Calculations on Nb8Cs3O12 (No. 139) with r²SCAN yield a unit cell volume (Z = 2) of 728.2 Å³ and a volume per atom of 15.83 Å³. Calculations on BaKF3 (No. 221) with r²SCAN yield a unit cell volume of 100.4 Å³ and a number of formula units Z of 1. Calculations on ZnPt4Cd3 (No. 139) with HSE yield a unit cell volume of 262.4 Å³ and a number of formula units Z of 2. Calculations on CrGeAl2 (No. 139) with GGA-PBEsol yield a unit cell volume (8 atoms) of 114.3 Å³ and a volume per atom of 14.29 Å³.